formula & space group & functional & result \\
\hline
Ti2Pd2AlSb & I-42d & r2SCAN & number of electrons in occupied 5s states per Sb atom 1.6; band center ε_5s − E$_{VBM}$ of occupied Sb states -9.96 eV; number of electrons in occupied 5p states per Sb atom 3.7; band center ε_5p − E$_{VBM}$ of occupied Sb states -3.35 eV \\
ordered Ti$_{5}$Ge$_{1.5}$Si$_{1.5}$ & P$\bar{6}$2m, #189 & r2SCAN & number of electrons in occupied 3d states per Ti atom 3.0; titanium 3d band centre (filled states only, Fermi level at zero) -1.66 eV; number of electrons in occupied 4s states per Ge atom 1.4; germanium 4s band centre (filled states only, Fermi level at zero) -9.26 eV; number of electrons in occupied 4p states per Ge atom 3.2; germanium 4p band centre (filled states only, Fermi level at zero) -3.16 eV \\
Mg$_{3}$Ni$_{2}$Ge$_{3}$ & Cmcm, #63 & r2SCAN & number of electrons in occupied 3d states per Ni atom 9.0; nickel 3d band centre (filled states only, Fermi level at zero) -2.28 eV; number of electrons in occupied 4s states per Ge atom 1.6; germanium 4s band centre (filled states only, Fermi level at zero) -9.02 eV; number of electrons in occupied 4p states per Ge atom 3.6; germanium 4p band centre (filled states only, Fermi level at zero) -3.45 eV \\
LaTmS$_{3}$ & P2$_{1}$/m, #11 & r2SCAN & number of electrons in occupied 5d states per La atom 1.7; number of electrons in occupied 4f states per La atom 0.2; band center ε_4f − E$_{VBM}$ of occupied La states -1.73 eV; number of electrons in occupied 5d states per Tm atom 1.8; number of electrons in occupied 3p states per S atom 4.7; band center ε_3p − E$_{VBM}$ of occupied S states -2.18 eV \\
ordered La$_{2}$Ge$_{0.5}$Si$_{0.5}$ & C2/c, #15 & r2SCAN & number of electrons in occupied 4p states per Ge atom 2.8; germanium 4p band centre (filled states only, Fermi level at zero) -1.94 eV; number of electrons in occupied 3p states per Si atom 2.9; silicon 3p band centre (filled states only, Fermi level at zero) -1.79 eV \\
BiAsO4 & P21/c & r2SCAN & number of electrons in occupied 4p states per As atom 1.2; band center ε_4p − E$_{VBM}$ of occupied As states -4.61 eV; number of electrons in occupied 2p states per O atom 5.0; band center ε_2p − E$_{VBM}$ of occupied O states -2.44 eV \\
Y4Sn2N & I4/mmm & r2SCAN & number of electrons in occupied 4d states per Y atom 1.8; yttrium 4d band centre (filled states only, Fermi level at zero) -2.62 eV; number of electrons in occupied 5s states per Sn atom 1.4; tin 5s band centre (filled states only, Fermi level at zero) -7.71 eV; number of electrons in occupied 5p states per Sn atom 3.3; tin 5p band centre (filled states only, Fermi level at zero) -2.26 eV \\
Sr$_{2}$Cu$_{3}$AgGe$_{4}$ & P$\bar{4}$m2, #115 & r2SCAN & number of electrons in occupied 3d states per Cu atom 9.7; copper 3d band centre (filled states only, Fermi level at zero) -3.24 eV; number of electrons in occupied 4d states per Ag atom 9.7; silver 4d band centre (filled states only, Fermi level at zero) -5.30 eV; number of electrons in occupied 4s states per Ge atom 1.6; germanium 4s band centre (filled states only, Fermi level at zero) -8.37 eV \\
beta-Rb2CO3 & Pnma & r2SCAN & number of electrons in occupied 4p states per Rb atom 6.0; band center ε_4p − E$_{VBM}$ of occupied Rb states -9.83 eV; number of electrons in occupied 2p states per C atom 1.4; band center ε_2p − E$_{VBM}$ of occupied C states -5.64 eV; number of electrons in occupied 2p states per O atom 4.9; band center ε_2p − E$_{VBM}$ of occupied O states -2.82 eV \\
IrSnBi & F$\bar{4}$3m, #216 & r2SCAN & number of electrons in occupied 5d states per Ir atom 8.2; iridium 5d band centre (filled states only, Fermi level at zero) -2.81 eV; number of electrons in occupied 5s states per Sn atom 1.5; tin 5s band centre (filled states only, Fermi level at zero) -7.60 eV; number of electrons in occupied 5p states per Sn atom 2.5; tin 5p band centre (filled states only, Fermi level at zero) -3.72 eV \\
MnSO$_{4}$·4H$_{2}$O & P2$_{1}$/c, #14 & r²SCAN+U+rVV10 & number of electrons in occupied 2p states per O atom 5.0; band center ε_2p − E$_{VBM}$ of occupied O states -4.53 eV \\
Sc$_{2}$Cr$_{2}$Ge$_{2}$C & I4/mmm, #139 & r2SCAN & number of electrons in occupied 3d states per Sc atom 1.8; scandium 3d band centre (filled states only, Fermi level at zero) -2.27 eV; number of electrons in occupied 3d states per Cr atom 5.0; chromium 3d band centre (filled states only, Fermi level at zero) -2.53 eV; number of electrons in occupied 4s states per Ge atom 1.4; germanium 4s band centre (filled states only, Fermi level at zero) -9.05 eV \\
LaTl$_{2}$Sn & P4/mmm, #123 & r2SCAN & number of electrons in occupied 5d states per La atom 2.3; lanthanum 5d band centre (filled states only, Fermi level at zero) -2.36 eV; number of electrons in occupied 4f states per La atom 0.2; lanthanum 4f band centre (filled states only, Fermi level at zero) -1.22 eV; number of electrons in occupied 6s states per Tl atom 1.4; thallium 6s band centre (filled states only, Fermi level at zero) -6.26 eV \\
NbMo2Te4Se2 & R3m & r²SCAN+rVV10 & number of electrons in occupied 4d states per Nb atom 4.0; number of electrons in occupied 4d states per Mo atom 5.5; molybdenum 4d band centre (filled states only, Fermi level at zero) -2.18 eV; number of electrons in occupied 5s states per Te atom 1.8; tellurium 5s band centre (filled states only, Fermi level at zero) -11.18 eV; number of electrons in occupied 5p states per Te atom 4.0 \\
ScAgAuZn & F$\bar{4}$3m, #216 & r2SCAN & number of electrons in occupied 3d states per Sc atom 2.1; scandium 3d band centre (filled states only, Fermi level at zero) -2.35 eV; number of electrons in occupied 4d states per Ag atom 9.8; silver 4d band centre (filled states only, Fermi level at zero) -5.38 eV; number of electrons in occupied 5d states per Au atom 9.6; gold 5d band centre (filled states only, Fermi level at zero) -5.10 eV \\
Tl$_{3}$Pb$_{2}$NpS$_{6}$ & C2/m, #12 & r²SCAN+rVV10 & number of electrons in occupied 6d states per Np atom 2.5; number of electrons in occupied 5f states per Np atom 3.9; band center ε_5f − E$_{VBM}$ of occupied Np states -0.94 eV; number of electrons in occupied 3p states per S atom 4.5; band center ε_3p − E$_{VBM}$ of occupied S states -2.07 eV \\